Formula	Symmetry	Theory	Result
Cs2AuTaS4	Fddd	r2SCAN+rVV10	occupied S 3p band centre relative to the VBM -2.34 eV
Cs4InSbBr12	P4/mmm	r2SCAN+rVV10	occupied Sb 5s band centre relative to the VBM -10.51 eV; Sb 5p electron count per atom (filled states) 2.4; Br 4p electron count per atom (filled states) 5.4; occupied Br 4p band centre relative to the VBM -1.60 eV
AgGaSeS	I2_12_12_1	DFT-r2SCAN	occupied Se 4p band centre relative to the VBM -2.73 eV; S 3p electron count per atom (filled states) 4.7; occupied S 3p band centre relative to the VBM -3.20 eV
KPbInBr6	P-31c	r2SCAN+rVV10	occupied In 5s band centre relative to the VBM -5.70 eV; In 5p electron count per atom (filled states) 1.5; Br 4p electron count per atom (filled states) 5.4; occupied Br 4p band centre relative to the VBM -1.42 eV
KNaGa2Cl8	R-3	r2SCAN+rVV10	occupied Cl 3p band centre relative to the VBM -1.18 eV
NaSr2AcTe4	P2/m	r2SCAN+rVV10	occupied Te 5p band centre relative to the VBM -1.37 eV
NaTlBa2Br6	R3	r2SCAN+rVV10	occupied Br 4p band centre relative to the VBM -1.47 eV
ZnGa2SeS3	P1	DFT-r2SCAN	occupied Se 4p band centre relative to the VBM -2.07 eV; S 3p electron count per atom (filled states) 4.7; occupied S 3p band centre relative to the VBM -2.49 eV
BaIn2Te2Se2	Cccm	r2SCAN+rVV10	occupied Te 5s band centre relative to the VBM -10.14 eV; Te 5p electron count per atom (filled states) 4.6; occupied Te 5p band centre relative to the VBM -1.50 eV; Se 4p electron count per atom (filled states) 4.8; occupied Se 4p band centre relative to the VBM -1.72 eV